formula  space group  system  functional  ħω_p (Drude) [eV]
MgCu4Sn  F-43m  -  r²SCAN, from the optical spectrum  4.27
ordered Ag4Br0.5Cl0.5  #129  -  r²SCAN, from the optical spectrum  4.22
Co3AlSi5  C2/c  -  r²SCAN, from the optical spectrum  5.08
B2 LuCu  -  wavelength: 555, thickness: 10  PBEsol, from the optical spectrum  5.52
Pr2AlGe4  Pnma  wavelength: 633, thickness: 10  PBEsol, from the optical spectrum  4.19